DFT results

At the r²SCAN level, Au5In4Ga (space group P1) shows a per-atom electron population of the occupied Au(5d) states of 9.6, a normalized first moment of the occupied Au 5d projected density of states about E_F of -4.88 eV, a per-atom electron population of the occupied In(5s) states of 1.4, a normalized first moment of the occupied In 5s projected density of states about E_F of -5.17 eV, a per-atom electron population of the occupied In(5p) states of 1.9 and a normalized first moment of the occupied In 5p projected density of states about E_F of -3.91 eV.
According to r²SCAN, TiCuNaSe3 (space group P2_1/m) has a Na-site V_zz of 0.44 ×10²¹ V/m², a Na quadrupolar asymmetry parameter η_Q of 0.09, an absolute value of eQV_zz/h at the sodium nucleus of 1.11 MHz, a highest zero-field quadrupole resonance frequency of the Na nuclei of 0.558 MHz, a Cu-site V_zz of 1.29 ×10²¹ V/m² and a Cu quadrupolar asymmetry parameter η_Q of 0.27.
According to r²SCAN, the (20-1) surface of Ba2Pd(AsO4)2 (space group C2/m) (ending in Ba over O) has an outward relaxation of surface Ba atoms relative to the slab center of -0.35 Å.
According to r²SCAN with HSE06 band edges, the O vacancy in triclinic CaSi2O5 (Wyck. 2i, x/a = 0.07, y/b = 0.2, z/c = 0.39) has an unpaired electron count at charge +2 of 0.00, an unpaired electron count at charge 0 of 0.00, an unpaired electron count at charge -1 of 1 and an unpaired electron count at charge -2 of 0.00.
According to r²SCAN, YLaS2F2 (space group P4mm) has a largest thickness-shear coupling k² of 0.2 %, a maximum e_31,f of 0.21 C/m² and a (e_31,f²/ε)_max of 0.33 GPa.
According to r²SCAN, TiGd2O5 (space group P2_1/c) has a Gd RMS displacement per axis at 0 K of 0.031 Å, a Ti RMS displacement per axis at 0 K of 0.038 Å and an O RMS displacement per axis at 0 K of 0.059 Å.
At the r²SCAN+U shifted to the HSE06 gap level, CoSO4 (space group Pmn2_1) shows a long-wavelength limit of the optical refractive index n_∞ of 1.74, an ion-clamped dielectric constant of 3.02, a refractive index n (λ = 589 nm) of 1.76, a double refraction at long wavelengths of 0.022, a birefringence Δn at 589 nm of 0.021 and a V-number of 57.
At the r²SCAN level, half-Heusler HfIrBi (space group F-43m) shows a lightness (L*) of 72, a CIELAB a* of 2, a CIE b* of -4 and a CIE 1976 a,b chroma of 4.
At the r²SCAN+rVV10 level, ordered ScSb0.5P0.5 (space group P6_3/mmc) shows a net magnetic moment μ of 0.00 Bohr magnetons per atom.
At the r²SCAN shifted to the HSE06 gap level, Ga4CdP4S (space group R3m) shows a calculated offset of the absorption onset above the band gap of 0.15 eV, an E_onset (direct absorption, α = 10/μm) of 3.31 eV, an α_dir(589 nm) of 0.00 per μm and a theoretical maximum power conversion efficiency of a 0.5 μm thick solar cell from direct absorption of 11.7 %.
At the r²SCAN level, VGa3O7 (11-23) (space group R3m) (remark: may be polar) shows a γ_surf of 1.24 J/m^2.
According to r²SCAN, AlPd2Y (space group P6_3/mmc) has a Drude plasma frequency in the a direction of 5.6 eV and a plasma frequency ω_p along c of 4.3 eV.
At the r²SCAN level, Pd9Ca3B2As (space group P-3m1) shows an electronic DOS at the Fermi energy of 0.18 per eV per atom.
At the r²SCAN level, BaMg2As2O8 (space group R-3) (for T = 300 K) shows a median group velocity of heat-carrying phonons along the direction of lowest thermal conductivity of 1.5 km s⁻¹ and a τ_median of heat carriers along the axis of smallest κ of 8.9 ps.
At the r²SCAN level, Ru4La2Ge3P (space group P4mm) (remark: metallic, and in good metals electrons carry most of the heat) shows a K/G of 1.68, a speed of sound (longitudinal) of 5.15 km s⁻¹, a transverse acoustic velocity of 2.97 km s⁻¹, an average sound speed v_avg of 3.29 km s⁻¹, a θ_Debye of 372 K and a minimum phonon thermal conductivity of 0.89 W/m-K.
According to r²SCAN, AuPdZr4 (space group Cmmm) has a formation energy per atom of -0.47 eV per atom.
According to HSE06 + spin-orbit coupling, CuBiO2 (space group P2_1/m) has a Seebeck coefficient α at 900 K without doping of -623 uV/K.
At the r²SCAN + spin-orbit coupling level, CeCa2O4 (space group Pbam) shows a valence-band spin splitting of 0.00 meV, a valence-band linear Rashba/Dresselhaus spin-splitting coefficient of 0.00 eV Å, a conduction-band spin splitting of 0.00 meV and a coefficient α of the linear-in-k spin splitting in the conduction band of 0.00 eV Å.
At the PET-MAD-S 1.6 (machine-learned potential) level, Ga2Al2AsSb3 (space group P3m1) (-2% biaxial strain in the (11-20) plane) shows a strain energy per atom of 7.841 meV atom⁻¹ and a direction-averaged in-plane stress σ_ip (positive for tension) of -2.317 GPa.
According to HSE06, substitutional Si on the As site in K2GeAs2 (space group Ibam) (remark: further charges may be stable) has an acceptor ionization energy (-/0) of 0.99 eV and a transition level ε(-/0) measured down from the CBM of 0.59 eV.
According to r²SCAN, VPdMnSe4 (space group Cm) has a formation energy per atom of -0.68 eV per atom.
At the r²SCAN level, ZrAgGa (space group P-62m) shows a B_0 of 124 GPa.
According to r²SCAN with HSE06 band edges, interstitial Li in α-GaPO4 (space group P3121) (in the growth that favours it most) (remark: further charges may be stable) has a midgap formation energy of 0.03 eV.
According to HSE06, the (110) surface of Zr2FePdBi2 (space group I-42d) (ending in Zr2FePdBi2 over Zr2FePdBi2, from the bulk band edges) has a surface electron affinity (EA) of 3.13 eV.